Simulation summary

1. coloradoite (HgTe): DFT (PBEsol) volume of the conventional unit cell 275.9 Å³, number of atoms in the cell 8
2. tetragonal VH2 (I4/mmm): DFT (r2SCAN) cell volume V 39.66 Å³, number of atoms in the cell 6
3. hexagonal Ba2ZrNb2O9 (P6_3/mmc): hybrid DFT (HSE06) unit cell volume (Z = 2) 429.0 Å³, volume per atom 15.32 Å³
4. orthorhombic MoGe2 (Pnma): DFT (r2SCAN) unit-cell volume 188.4 Å³, number of atoms in the cell 12